- GdSn (Cmcm): r2SCAN meta-GGA shear modulus of elasticity 37 GPa, Young's modulus of elasticity 94 GPa
- Ti4SnPN2 (P-6m2): r2SCAN meta-GGA phonon-limited in-plane resistivity ρab at room temperature 24.35 μΩ-cm, 300 K lattice-scattering resistivity along c 85.88 μΩ-cm, λe-ph 0.421, mean free path le of conduction electrons at room temperature 5.052 nm
- HgIn4P4S (No. 160), antisite S on the P sublattice, at (0, 0, 0.05), Wyckoff 3a: HSE06 hybrid DFT E(+1/0) - E_VBM 1.17 eV, E_CBM - E(+1/0) 0.00 eV
- Bi2S6O21 (No. 2), substitutional N impurity at the O site, Wyckoff position 2i (0.26, 0.72, 0.44), at the chemical potential limit that most favours the defect: r2SCAN with HSE06 band edges formation energy at the VBM for charge state +1 2.39 eV, formation energy at the VBM for charge state 0 3.15 eV, formation energy at the VBM for charge state -1 5.23 eV
- film of β-Mo2N(100) on cubic zinc sulfide (110): r2SCAN+rVV10 with HSE06 band edges (remark: this method failed a lab check: a barrier's change between two metals on one substrate) electron barrier height 1.16 eV, hole barrier height 2.24 eV
- RuAsTe (No. 14): r2SCAN shifted to the HSE06 gap calculated onset energy in excess of the band gap Eg 0.65 eV, direct absorption edge (α = 10 μm⁻¹) 1.51 eV, optical absorption coefficient for vertical transitions at a wavelength of 589 nm 27 per μm, limiting efficiency of a 0.5-micrometre-thick solar cell based on the direct absorption spectrum 14.1 %
- Cd2PbSiPAs3 (No. 1): r2SCAN meta-GGA highest Γ-point phonon frequency of the simulation cell 431.8 cm⁻¹
- Ca8SnN2 (No. 71): r2SCAN+rVV10 average Bader charge of Ca 1.10 e, average Bader charge of Sn -2.69 e, average Bader charge of N -2.11 e
- CdNb on amorphous HfO2: r2SCAN meta-GGA (remark: a learned potential made the glass) workfunction of the detached gate metal 3.793 eV, unrelaxed work of adhesion 0.938 J m⁻²
- Na2ThBrCl5 (No. 8): r2SCAN+D3(BJ)-ATM highest Γ-point phonon frequency of the simulation cell 283.6 cm⁻¹, mixing energy relative to Na2ThBr6 and Na2ThCl6 in the P-31m structure 1.146 meV/atom
- ordered Sn0.25Si0.75 (No. 115): HSE06 hybrid DFT calculated bandgap energy 0.72 eV
- ordered BaSe0.5S0.5 (No. 160): r2SCAN+rVV10 effective mass of holes in the a–b plane 1.6 mₑ, c-axis hole mass mh,c 0.36 mₑ